{"formula": "CdAg", "sg": "#141", "xc": "LDA", "conventional cell volume (8 atoms) [Å³]": 139.2}
{"formula": "NbW3", "sg": "#123", "xc": "PET-OMAD-S (machine-learned potential)", "conventional cell volume [Å³]": 64.39, "number of formula units Z": 1}
{"formula": "SrAs3", "sg": "C2/m", "xc": "r²SCAN+rVV10", "conventional cell volume (Z = 8) [Å³]": 808.6}
{"formula": "MoAu6Zn", "sg": "#123", "xc": "MACE-MPA-0 (machine-learned potential)", "conventional cell volume [Å³]": 139.3, "number of atoms in the cell": 8}
{"formula": "TaAl2", "sg": "#63", "xc": "LAK", "conventional cell volume (Z = 4) [Å³]": 197.7}
{"formula": "Sr2GdPd4As4", "sg": "#47", "xc": "r2SCAN", "conventional cell volume (Z = 1) [Å³]": 230.1}
{"formula": "La3Al15Hf5O37", "sg": "#9", "xc": "MACE-MPA-0 (machine-learned potential)", "conventional cell volume (Z = 4) [Å³]": 2718}
{"formula": "hafnium ditelluride (HfTe2)", "sg": "#164", "xc": "PET-OMAD-S (machine-learned potential)", "conventional cell volume [Å³]": 86.94, "number of atoms in the cell": 3}
{"formula": "NaMo3Se3", "sg": "P63/m", "xc": "PET-OMAD-S (machine-learned potential)", "conventional cell volume (Z = 2) [Å³]": 286.4, "volume per atom [Å³]": 20.46}
{"formula": "Na3PSe3", "sg": "#198", "xc": "PBE", "conventional cell volume (28 atoms) [Å³]": 719.5, "volume per atom [Å³]": 25.70}
{"formula": "kesterite CZTSe", "xc": "PBEsol+D3(BJ)", "conventional cell volume (16 atoms) [Å³]": 362.4}
{"formula": "FeNiB2", "sg": "#26", "xc": "PET-MAD-S 1.6 (machine-learned potential)", "conventional cell volume [Å³]": 62.01, "number of formula units Z": 2}
{"formula": "C12H12S4", "sg": "#14", "xc": "PET-MAD-S 1.6+D3(BJ) (machine-learned potential)", "conventional cell volume [Å³]": 1130, "number of formula units Z": 4}
{"formula": "YSbO4", "sg": "#14", "xc": "PBEsol", "conventional cell volume [Å³]": 156.2, "number of atoms in the cell": 12}
{"formula": "NbRu3", "sg": "#139", "xc": "PBEsol", "conventional cell volume (Z = 2) [Å³]": 114.6, "volume per atom [Å³]": 14.33}
{"formula": "PbMnCdF6", "sg": "#149", "xc": "WC", "conventional cell volume [Å³]": 144.6, "number of formula units Z": 1, "volume per atom [Å³]": 16.07}
{"formula": "rock salt lanthanum nitride", "xc": "PBEsol", "conventional cell volume [Å³]": 144.7, "number of atoms in the cell": 8}
{"formula": "KIn(O2)F2", "sg": "#131", "xc": "r2SCAN", "conventional cell volume [Å³]": 159.5, "number of atoms in the cell": 12, "volume per atom [Å³]": 13.29}
{"formula": "Cs3NiO2(O2)2", "sg": "#2", "xc": "r²SCAN+U", "conventional cell volume [Å³]": 457.2, "number of atoms in the cell": 20}
{"formula": "In2GaBi3", "sg": "#119", "xc": "LDA", "conventional cell volume [Å³]": 414.5, "number of formula units Z": 2}
{"formula": "Sc3In3GaN7", "sg": "R3m", "xc": "PBEsol", "conventional cell volume (hexagonal axes) [Å³]": 483.4, "number of formula units Z": 3}
{"formula": "LaSc2LuO6", "sg": "R3", "xc": "PBEsol", "conventional cell volume (hexagonal axes, Z = 3) [Å³]": 384.9}
{"formula": "Ti2FeSeS2", "sg": "#5", "xc": "PET-OMat-S (machine-learned potential)", "conventional cell volume [Å³]": 187.7, "number of atoms in the cell": 12, "volume per atom [Å³]": 15.64}
{"formula": "CaLa2Se4", "sg": "Fd-3m", "xc": "r2SCAN", "conventional cell volume [Å³]": 1932, "number of formula units Z": 8}